DFT results

At the r2SCAN meta-GGA level, hexagonal Zn3Rh2Ti3 (P-62m) shows a R at λ = 450 nm of 51 %, a R at λ = 550 nm of 55 %, a R at λ = 633 nm of 61 % and a R at λ = 650 nm of 60 %.

According to r2SCAN+rVV10 with HSE06 band edges, the RbIO3(11-20)/SnO2(110) heterojunction has a valence band offset E_v(RbIO3) − E_v(SnO2) of 1.40 eV and a conduction band offset E_c(RbIO3) − E_c(SnO2) of 2.13 eV.